Simulation summary

compound  space group  functional  remark  result
BaHf2N3  Immm  DFT (r2SCAN)  -  elastic constant C11 216 GPa; elastic constant C12 110 GPa; elastic constant C13 113 GPa; elastic constant C22 331 GPa; elastic constant C23 102 GPa; elastic constant C33 288 GPa
Ti3Ta3Si4  Amm2  DFT (r2SCAN)  -  elastic constant C44 137 GPa; elastic constant C55 137 GPa; elastic constant C66 137 GPa
Sr3PdZn  P21/m  DFT (r2SCAN)  -  elastic constant C44 13.2 GPa; elastic constant C55 7.5 GPa; elastic constant C66 13.2 GPa; elastic constant C15 8.0 GPa; elastic constant C25 -3.4 GPa; elastic constant C35 -2.8 GPa
β-YbPdSn  -  DFT (r2SCAN)  -  elastic constant C11 108 GPa; elastic constant C12 48.0 GPa; elastic constant C13 62.0 GPa; elastic constant C22 144 GPa; elastic constant C23 83.9 GPa; elastic constant C33 135 GPa
CuMoC2O4NH5  P-1  DFT (r2SCAN)  -  elastic constant C45 -1.7 GPa; elastic constant C46 -2.8 GPa; elastic constant C56 0.3 GPa
Y2Zr2S7  Imm2  DFT (r2SCAN)  elastically unstable  elastic constant C44 -8.4 GPa; elastic constant C55 59.5 GPa; elastic constant C66 40.7 GPa
Co2VS3  P2_1/m  r2SCAN+rVV10  -  elastic constant C46 23.2 GPa
Zr3TiSi4  Pm  DFT (r2SCAN)  -  elastic constant C44 145 GPa; elastic constant C55 97.1 GPa; elastic constant C66 85.9 GPa; elastic constant C15 -4.9 GPa; elastic constant C25 2.3 GPa; elastic constant C35 -5.1 GPa